Calculated properties

amorphous Si₃₁.₆Y₆.₉O₃₇.₅N₂₄ was studied in r2SCAN+rVV10 (remark: a learned potential made the glass; this method failed its lab check; its conductivities tend to be low), where its Allen–Feldman (AF) thermal conductivity at T = 300 K equals 0.904 W m-1 K-1 and its thermal diffusivity at 300 K equals 0.457 mm²/s.
SnPO3Cl3 (space group P-1) was studied in hybrid DFT (HSE06), where its calculated direct band gap equals 4.96 eV.
Within DFT (r2SCAN), tetragonal ordered Hf₀.₇₅Ti₀.₂₅Zn (space group P4/mmm) is found to have a shear modulus of 56.1 GPa, a Young's modulus E of 146 GPa, a Poisson coefficient of 0.30, a density of 10.3 g cm⁻³, a bulk modulus (K) of 122 GPa and a universal anisotropic index of 2.1.
monoclinic Ba₂Mg₂MnF₁₀ (space group C2/m) was studied in r2SCAN+U, where its shear modulus equals 27.1 GPa, its Young's modulus E equals 72.2 GPa, its Poisson coefficient equals 0.33, its density equals 4.57 g cm⁻³, its bulk modulus (K) equals 70.2 GPa and its universal anisotropic index equals 1.1.